Simulation summary

compound  symmetry  theory  remark  result
hexagonal Ni₅Ge₂Bi  P6₃/mmc  r²SCAN+rVV10  -  volume of the unit cell (16 atoms) 213.1 Å³
Ba3CaFe2O9  P-3m1  DFT-HSE06  not the ground state  volume of the conventional unit cell (Z = 1) 196.7 Å³
orthorhombic lanthanum nickel carbide  Amm2  BLYP  -  conventional cell volume 117.9 Å³; number of formula units Z 2
tetragonal BaPbZr₂S₆  P4/mmm  MACE-MPA-0 (machine-learned potential)  -  unit cell volume 253.4 Å³; number of formula units Z 1
ErNbS4  I-4m2  DFT-PBE  -  unit cell volume (Z = 2) 299.0 Å³
orthorhombic SbAsS₃  Pnma  r²SCAN+rVV10  -  conventional cell volume 473.2 Å³; number of formula units Z 4; volume per atom 23.66 Å³
tetragonal Be₂Pr₂GeO₇  P4̄2₁m  MACE-MPA-0 (machine-learned potential)  not the ground state  conventional cell volume 292.6 Å³; number of atoms in the cell 24
hexagonal BaAuSn  P6̄m2  DFT-r2SCAN  -  volume of the unit cell (3 atoms) 94.56 Å³; volume per atom 31.52 Å³